Simulation summary

At the r2SCAN level, SmPS4 (I41/acd) (at 300 K) shows a cubic force at classical thermal amplitudes (% of harmonic) of 16, a percentage contribution of four-phonon processes to the scattering of heat-carrying phonons of 5 and a 100 × κC/(κP + κC) of 13.
According to r2SCAN, LaAg2Ga2 (I4/mmm) has a bulk elastic modulus of 83 GPa.
At the HSE06 level, MoEu3O6 (R-3) shows a calculated bandgap of 0.0 eV.
According to r2SCAN, Zn2Co2Mo (Cmmm) has a maximum ρλ over the transport axes of 40.3 ×10⁻¹⁶ Ω m².
At the r2SCAN shifted to the HSE06 gap level, TiCuBaS3 (Cmcm) shows a calculated absorption threshold measured from the band-gap energy of 0.31 eV, a photon energy at which the direct absorption coefficient reaches 10 μm⁻¹ of 2.61 eV, a direct contribution to the absorption coefficient at 589 nm of 0.66 per μm and a theoretical maximum power conversion efficiency of a 0.5 μm thick solar cell from direct absorption of 16.7 %.
According to r2SCAN, RuSnCaO6 (P-31c) (temperature: 300 K) has a cubic force at classical thermal amplitudes (% of harmonic) of 17, a percentage contribution of four-phonon processes to the scattering of heat-carrying phonons of 5 and a 100 × κC/(κP + κC) of 8.
According to r2SCAN, RhHfY (Pnma) has a maximum ρλ over the transport axes of 29.0 ×10⁻¹⁶ Ω m².
According to HSE06+SOC, MoW2S6 (P3m1) has an intrinsic Seebeck coefficient along the a axis at 900 K of -139 uV/K.
According to r2SCAN, Rh5Mg3P2 (P4/mbm) has a plasma frequency of 3.79 eV, a r.m.s. Fermi speed of 5.42 ×10⁵ m/s, a ρλ of 20.1 ×10⁻¹⁶ Ω m², a minimum unscreened plasma frequency of 2.11 eV, a maximum Drude plasma frequency of 5.85 eV and a resistivity–mean free path product along the best axis of 8.99 ×10⁻¹⁶ Ω m².
At the r2SCAN level, Au2Pt2La7 (Imm2) shows a La 5d projected DOS at the Fermi level (states/eV per La atom) of 1.07, a La 4f projected DOS at the Fermi level (states/eV per La atom) of 0.11, a Pt 5d projected DOS at the Fermi level (states/eV per Pt atom) of 0.15 and an Au 5d projected DOS at the Fermi level (states/eV per Au atom) of 0.070.
According to LDA, AgPdY2 (P4/mmm) has a DOS near EF (about ±0.2 eV) of 0.779 states/eV per atom and a Fermi velocity averaged over the Fermi surface of 5.191 10⁵ m/s.
At the r2SCAN+U level, VScZnO4 (C2/m) shows a dE_g/dP of -10.8 meV/GPa, a calculated band gap volume deformation potential of 1.89 eV, a calculated direct-gap volume deformation potential aV of 1.27 eV, a logarithmic volume derivative of the magnetic moment of 0.25 and a bulk modulus B of 174 GPa.